- Zr2Ru5SiB2 (space group P4/mbm): r2SCAN r2SCAN work of adhesion to Cu(111) 3.27 J m⁻², r2SCAN wetting ratio with Cu(111) 1.042